1. Cr8Co (I4/mmm): PBEsol+DMFT maximum long-time d-shell magnetic moment in the paramagnetic phase 0.770 μ_B, max. instantaneous d moment 1.961 μ_B, ratio of the quasiparticle effective mass to the band mass 1.605
2. CuO (P42/mmc), +1.5% shear strain between [001] and [100]: PBEsol+DMFT maximum long-time d-shell magnetic moment in the paramagnetic phase 0.831 μ_B, max. instantaneous d moment 0.937 μ_B
3. BiNiPd6 (P4/mmm, No. 123), uniaxial strain ∥ [001]: +2%, transverse dimensions constant: PBEsol+DMFT maximum long-time d-shell magnetic moment in the paramagnetic phase 0.821 μ_B, max. instantaneous d moment 1.053 μ_B
4. CuPtNi3 (R3m, No. 160), at a pressure of 2.5 GPa: PBEsol+DMFT maximum long-time d-shell magnetic moment in the paramagnetic phase 0.416 μ_B, max. instantaneous d moment 1.049 μ_B, ratio of the quasiparticle effective mass to the band mass 2.324
5. RuPSe (P21/c, No. 14), same cell size and shape as RuAsSe: PBEsol+DMFT maximum long-time d-shell magnetic moment in the paramagnetic phase 0.014 μ_B, max. instantaneous d moment 1.447 μ_B
6. CrRuIrGa (R3m), -2% uniaxial strain along [1-100]: PBEsol+DMFT maximum long-time d-shell magnetic moment in the paramagnetic phase 2.440 μ_B, max. instantaneous d moment 2.866 μ_B
7. MoTeS4 (P2/m): PBEsol+DMFT maximum long-time d-shell magnetic moment in the paramagnetic phase 1.726 μ_B, max. instantaneous d moment 2.341 μ_B
8. CrRh4CuGa2 (P4/mmm): PBEsol+DMFT maximum long-time d-shell magnetic moment in the paramagnetic phase 3.003 μ_B, max. instantaneous d moment 3.327 μ_B
9. Ni2FeTe4 (C2/m, No. 12): PBEsol+DMFT maximum long-time d-shell magnetic moment in the paramagnetic phase 0.688 μ_B, max. instantaneous d moment 1.812 μ_B, ratio of the quasiparticle effective mass to the band mass 1.506
10. CuFeAg2As2O8 (P-4, No. 81): PBEsol+DMFT maximum long-time d-shell magnetic moment in the paramagnetic phase 3.805 μ_B, max. instantaneous d moment 3.837 μ_B
11. NbHf2TiO8 (Cmm2, No. 35): PBEsol+DMFT maximum long-time d-shell magnetic moment in the paramagnetic phase 0.943 μ_B, max. instantaneous d moment 1.365 μ_B
12. Al4NbZr (F-43m, No. 216): PBEsol+DMFT maximum long-time d-shell magnetic moment in the paramagnetic phase 0.049 μ_B, max. instantaneous d moment 1.746 μ_B
13. Cr4ZnCuS8 (I-4m2, No. 119), neutral missing sulfur atom (VS) (next to 3 Cr and 1 Cu), calculated in a cell of 28 atoms: PBEsol+DMFT maximum long-time d-shell magnetic moment in the paramagnetic phase 3.197 μ_B, max. instantaneous d moment 3.424 μ_B
14. VHf4SSe9 (P3m1, No. 156), same cell size and shape as Hf4ZrSSe9: PBEsol+DMFT maximum long-time d-shell magnetic moment in the paramagnetic phase 1.343 μ_B, max. instantaneous d moment 2.081 μ_B, ratio of the quasiparticle effective mass to the band mass 2.338
15. Cr2HfC2 (R-3m, No. 166): PBEsol+DMFT maximum long-time d-shell magnetic moment in the paramagnetic phase 0.529 μ_B, max. instantaneous d moment 2.023 μ_B, ratio of the quasiparticle effective mass to the band mass 1.508
16. NbTa (Fd-3m, No. 227): PBEsol+DMFT maximum long-time d-shell magnetic moment in the paramagnetic phase 0.129 μ_B, max. instantaneous d moment 1.735 μ_B
17. GaLiRh4Ge2 (P4/mmm, No. 123): PBEsol+DMFT maximum long-time d-shell magnetic moment in the paramagnetic phase 0.054 μ_B, max. instantaneous d moment 1.158 μ_B, ratio of the quasiparticle effective mass to the band mass 1.090
18. SnAg2Ni2Sb (P4mm, No. 99): PBEsol+DMFT maximum long-time d-shell magnetic moment in the paramagnetic phase 0.076 μ_B, max. instantaneous d moment 0.958 μ_B, ratio of the quasiparticle effective mass to the band mass 1.263
19. NbGe2 (Fddd, No. 70): PBEsol+DMFT maximum long-time d-shell magnetic moment in the paramagnetic phase 0.055 μ_B, max. instantaneous d moment 1.728 μ_B, ratio of the quasiparticle effective mass to the band mass 1.078
20. CuAu-I-type MnPt: PBEsol+DMFT maximum long-time d-shell magnetic moment in the paramagnetic phase 3.937 μ_B, max. instantaneous d moment 4.040 μ_B
21. Sn2NiCdN4 (I-4, No. 82), 1:1 superlattice: PBEsol+DMFT maximum long-time d-shell magnetic moment in the paramagnetic phase 1.879 μ_B, max. instantaneous d moment 1.929 μ_B
22. tetragonal MoB: PBEsol+DMFT maximum long-time d-shell magnetic moment in the paramagnetic phase 0.000 μ_B, max. instantaneous d moment 1.716 μ_B, ratio of the quasiparticle effective mass to the band mass 1.081
23. AlFe (Pm-3m, No. 221), +1.6% biaxial strain parallel to (111), zero out-of-plane strain: PBEsol+DMFT maximum long-time d-shell magnetic moment in the paramagnetic phase 0.636 μ_B, max. instantaneous d moment 1.756 μ_B, ratio of the quasiparticle effective mass to the band mass 1.765
24. Ti6PdBi (Pm-3): PBEsol+DMFT maximum long-time d-shell magnetic moment in the paramagnetic phase 0.163 μ_B, max. instantaneous d moment 1.685 μ_B
25. Ti3Co5Al2 (P4/mmm): PBEsol+DMFT maximum long-time d-shell magnetic moment in the paramagnetic phase 0.536 μ_B, max. instantaneous d moment 1.605 μ_B, ratio of the quasiparticle effective mass to the band mass 1.598
26. VNiO4 (C2/m, No. 12), uniaxially strained by +3% along [010]: PBEsol+DMFT maximum long-time d-shell magnetic moment in the paramagnetic phase 0.813 μ_B, max. instantaneous d moment 1.447 μ_B, ratio of the quasiparticle effective mass to the band mass 2.988
27. AlV2C MAX phase (P63/mmc, No. 194), uniaxially strained by +1.5% along [1-100]: PBEsol+DMFT maximum long-time d-shell magnetic moment in the paramagnetic phase 0.145 μ_B, max. instantaneous d moment 1.792 μ_B, ratio of the quasiparticle effective mass to the band mass 1.218
28. Mo2Y2O7 pyrochlore: PBEsol+DMFT maximum long-time d-shell magnetic moment in the paramagnetic phase 1.671 μ_B, max. instantaneous d moment 2.144 μ_B
29. AgCsF3 (C2/m, No. 12), nickel-on-silver substitution (NiAg), 1 of 6 replaced: PBEsol+DMFT maximum long-time d-shell magnetic moment in the paramagnetic phase 1.796 μ_B, max. instantaneous d moment 1.848 μ_B
30. PtCoFe (P63/mmc, No. 194), at a pressure of 4.5 GPa: PBEsol+DMFT maximum long-time d-shell magnetic moment in the paramagnetic phase 2.476 μ_B, max. instantaneous d moment 2.728 μ_B
31. RhPSe (P213, No. 198): PBEsol+DMFT maximum long-time d-shell magnetic moment in the paramagnetic phase 0.032 μ_B, max. instantaneous d moment 1.178 μ_B
32. FeSi-type RuSi (P213, No. 198), uniaxially strained by +0.8% along [110]: PBEsol+DMFT maximum long-time d-shell magnetic moment in the paramagnetic phase 0.055 μ_B, max. instantaneous d moment 1.420 μ_B